First-principles data

| Formula | Space group | System | Theory | Remark | Result |
|---|---|---|---|---|---|
| Be4S3O | P-43m | in the Be4Se3O lattice | LDA | - | minimum optical phonon frequency ω_min at the Γ point (imaginary modes negative) 207.4 cm^-1; average high-frequency dielectric constant 5.051; n∞ (orientational average) 2.247; linear birefringence (e-ray index minus o-ray index) 0.000 |
| Sr3P2F | C2/c | inner-shell 2p electrons of P atoms, reference: CoP, in space group 62 | r2SCAN | - | binding energy with respect to the top of the valence band 126.91 eV; binding energy shift ΔEB -2.59 eV; initial-state contribution to the core-level shift -3.24 eV; core-level shift due to final-state effects 0.65 eV |
| Al9Co3Si | P6_3/mmc | - | r2SCAN | metallic, and in good metals electrons carry most of the heat | electronic thermal conductivity LσT at room temperature (Wiedemann–Franz) 46 W m⁻¹ K⁻¹; B/G 1.63; longitudinal acoustic velocity 7.75 km/s; shear sound velocity 4.51 km/s; Debye sound velocity vD 5.00 km/s; TD 626 K; minimal lattice thermal conductivity (k_min) 1.6 W m⁻¹ K⁻¹ |
| Mg3CaBa4 | Pmmm | - | r2SCAN | - | ρ 3.08 g/cc; cohesive energy of the solid 1.93 eV/atom |
| GaZn11Sr | C2/m | - | r2SCAN | - | lightness in the CIE L*a*b* color space 90; CIE 1976 a* coordinate 0.00; b* -1; chroma C* 1 |
| WMg2Se4 | P2_1/c | - | r2SCAN+rVV10 | - | total magnetic moment per atom 0.0 μB/atom |
| ThV2Al20 | Fd-3m | - | r2SCAN | - | 3p orbital population per Al atom (occupied states) 2.1; EF-referenced center of mass of the occupied Al 3p partial DOS -4.29 eV |
| L10 NiFe(100) surface | - | outermost layer half a layer of Ni, subsurface Fe | r2SCAN | - | outward displacement of the outermost Ni atoms relative to the slab centre -0.13 Å |
| GaZnRbBr6 | P312 | - | HSE06 | without LO-TO splitting | maximum zone-center phonon frequency (no LO-TO splitting) 213 cm^-1 |
| Mg2Ge3ZnS6 | P2/m | in the Mg2Cd3ZnS6 lattice | BLYP | - | theoretical bandgap 0.0 eV |
| PtNb2 | I4/mcm | in the Nb2Co lattice | HSE12 | - | DOS within ~0.2 eV of EF 0.636 states/eV per atom |
| Ga5PAs2Sb2 | I-4m2 | - | M11-L | - | directionally averaged hole effective mass (harmonic mean) 0.114 mₑ |
| AgSn4P6O24 | P-1 | - | r2SCAN | - | Ag-site Vzz 13.2 ×10²¹ V/m²; EFG asymmetry parameter η at the Ag site 0.97 |
| AlCa3Na3Sb4 | P6_3mc | - | r2SCAN+rVV10 | - | ∂Eg/∂p -65.8 meV/GPa; theoretical derivative of the band gap with respect to ln V 2.20 eV; theoretical derivative of the smallest direct gap with respect to ln V 2.20 eV; bulk modulus 33.5 GPa |
| SnHgK2Te4 | I-42m | - | HSE06 | - | theoretical direct gap Eg^dir 1.36 eV |
| VTiInCl6 | C2/c | - | r2SCAN+U+rVV10 | - | largest local spin moment inside an integration sphere 2.47 μB |
| Rb2ZnCl2Br2 | I4/mmm | - | LDA | - | directionally averaged hole effective mass (harmonic mean) 1.623 mₑ; GH 9.39 GPa; polycrystalline Young's modulus (Hill) 25.24 GPa; elastic stiffness coefficient c11 47.97 GPa; elastic stiffness coefficient c12 16.90 GPa |
| La2SbTe3 | P-4m2 | - | r2SCAN+rVV10 | - | average volume per atom 31 Å3/atom |
| Pd3CaBa2O6(010) surface | Fmmm | outermost layer half a layer of Ba, subsurface Ba, from the bulk band edges | HSE06 | - | VBM depth below vacuum 2.6 eV |
| Fm-3m Co2MnSi(111) on P63/mmc MoTe2(0001) | - | - | r2SCAN+rVV10 | this method failed a lab check: work of separation | work of separation per unit area 1.38 J/m² |
| S | P3_221 | - | PET-OMat-S+D3(BJ) (machine-learned potential) | doubtful: it relaxed to a cell whose proportions differ from the given one's by over 8% | minimum optical phonon frequency ω_min at the Γ point (imaginary modes negative) 29.30 cm^-1 |
| CaCr2As2 | I4/mmm | - | r2SCAN | - | unscreened intraband plasma energy 3.30 eV; lowest principal unscreened plasma frequency 2.37 eV; lowest plasmon excitation energy 16.69 eV; solar energy absorption of an opaque layer 57 %; luminous transmittance T_lum for a 10 nm thin film 43 %; width of the photon-energy range with hyperbolic dispersion 0.00 eV |
| MgFe2O4 | Fd-3m | - | r2SCAN+U | - | nearest-neighbour Mg–O distance 1.98 Å; nearest-neighbour Fe–O distance 2.04 Å |
| Cu2CeKCl8 | P-1 | - | r2SCAN+U | - | E_hull 94 meV atom⁻¹; ρ 2.83 g/cc |
| In2AgAsTe2 | I-4m2 | T/K = 300 | r2SCAN+rVV10 | - | 50% quantile of the κL-weighted phonon frequency distribution 31 cm^-1; 90% quantile of the κL-weighted phonon frequency distribution 78 cm^-1 |
| spinel CdYb2Se4 | - | - | r2SCAN+rVV10 | - | Drude plasma energy ħΩ_p 0.80 eV; root-mean-square Fermi velocity 1.22 ×10⁵ m/s; ρ0 × λ 116 ×10⁻¹⁶ Ω m² |
| Hg5Te4Se | R3m | - | r2SCAN+rVV10 | - | lightness in the CIE L*a*b* color space 68; CIE 1976 a* coordinate 1; b* 7; chroma C* 7 |
| PdNiCuO4(001) surface | Imma | - | r2SCAN | - | specific surface energy 1.2 J/m² |
| CoAsS | Pmn2_1 | - | r2SCAN with spin–orbit coupling | The undoped crystal's own electrons and holes change the coefficient by 10 μV/K or more up to 10¹⁹ per cm³ at 300 K, up to 10²⁰ at 600 K and up to 10²⁰ at 900 K, and the second set's often at heavier doping and lower temperature too. Those values hang on the gap, and on giving electrons and holes the same relaxation time. r2SCAN usually makes a gap too narrow. HSE06 gives these bands a gap of 0.78 eV | intrinsic a-axis thermopower at room temperature 131 uV/K; intrinsic a-axis thermopower at 600 K 99 uV/K; intrinsic a-axis thermopower at 900 K 77 uV/K; undoped b-axis Seebeck coefficient at room temperature 67 uV/K; undoped b-axis Seebeck coefficient at 600 K 6 uV/K; undoped b-axis Seebeck coefficient at 900 K -31 uV/K |
| PtCo | I4_1/amd | - | r2SCAN | - | volume-normalized absorption cross section of a small nanosphere in water (400–700 nm) 12 μm²/μm³; volume-normalized absorption cross section of a small nanosphere in water (700–1350 nm) 3.7 μm²/μm³ |
| AlMg4Ir4B | C2/m | - | HSE06 | - | formation energy from the elements -0.6 eV/atom |
| NiNb3S6 | P6322 | (0001) surface, ending in Ni over 3 S | r2SCAN | - | WF 4.1 eV |